Task: estimate the r2SCAN shifted to the HSE06 gap + spin-orbit coupling result for BiAg₂RbCl₆ (#146).
Answer: ordinary refractive index at 589 nm 2.04 and refractive index n_c at 589 nm 2.02

Task: estimate the optB86b-vdW result for GaPtTi (#194).
Answer: density of electronic states g(E) within roughly 0.2 eV on either side of the Fermi level 0.611 states/eV per atom

Q: What does r2SCAN give for Ta3Mn (P4/mmm)?
A: The cell volume per atom is 16.1 Å^3/atom.

Task: estimate the r2SCAN result for Sn₃IrRh₄Sr₂ (#115).
Answer: CIELAB lightness L* 77, CIELAB a* 2, CIELAB b* 4 and CIELAB chroma C* 5